Calculated properties

## chalcopyrite CuAlS2
PET-OMAD-S (machine-learned potential) results
unit cell volume: 288.8 Å³
number of atoms in the cell: 16

## K2VCl3F [#71]
HSE06 hybrid DFT results
remark: not the ground state
unit cell volume (14 atoms): 334.9 Å³

## InLi3O2 [#67]
revPBE+D3(BJ) results
unit cell volume: 333.6 Å³
number of formula units Z: 4
volume per atom: 13.90 Å³

## Fe2Pd3Pt [#63]
r2SCAN meta-GGA results
unit cell volume (Z = 4): 342.5 Å³

## K2AgCu3F12 [#8]
r2SCAN meta-GGA results
unit cell volume: 510.5 Å³
number of atoms in the cell: 36

## WMoS3O [#74]
DFT (PBEsol) results
unit cell volume: 385.5 Å³
number of formula units Z: 4

## Y2Br3 [#12]
r2SCAN+rVV10 results
unit cell volume (20 atoms): 589.6 Å³

## IrAu5 [#12]
HSE06 hybrid DFT results
unit cell volume (12 atoms): 203.3 Å³

## koechlinite (Bi2MoO6)
r2SCAN meta-GGA results
unit cell volume: 501.8 Å³
number of atoms in the cell: 36

## Ag2Au8Al [C2/m]
r2SCAN meta-GGA results
unit cell volume (Z = 2): 378.6 Å³
volume per atom: 17.21 Å³

## NaFeO2 [P41212]
HSE06 hybrid DFT results
unit cell volume (Z = 4): 223.5 Å³
volume per atom: 13.97 Å³

## Ag3Ni3Sn2 [P4mm]
SevenNet-0 (machine-learned potential) results
unit cell volume (8 atoms): 130.6 Å³

## Ba3Zn2NiO6 [#5]
rigid-ion Morse (force field) results
unit cell volume (Z = 2): 411.2 Å³

## Sn2CSi5 [#35]
SevenNet-0 (machine-learned potential) results
unit cell volume (16 atoms): 327.4 Å³

## Ba2SrPbTe4 [#10]
SCAN results
unit cell volume: 319.7 Å³
number of formula units Z: 1

## InGaBSb3 [#156]
PET-OMAD-S (machine-learned potential) results
unit cell volume: 159.1 Å³
number of atoms in the cell: 6